Formula; Symmetry; System; Theory; Result
LiCa2PSe; P4/mmm; -4.5% biaxial strain in the (001) plane, other dimensions held; PET-OMat-S (machine-learned potential); "strain energy E_s 45.73 meV atom⁻¹; ⟨σ_∥⟩ (tension positive) -6.842 GPa"
ordered In0.5Ga0.5Te; I4/mcm; uniaxial strain ∥ [100]: -1.5%, transverse dimensions constant; Hartree-Fock+SOC; "strain energy E_s 0.619 meV atom⁻¹; stress along the uniaxial loading direction (positive for tension) -0.356 GPa"